Simulation summary

r²SCAN+D3(BJ) predicts that C10H2Cl2O2S2 (No. 15) has an atomic volume of 13.9 Å³/atom.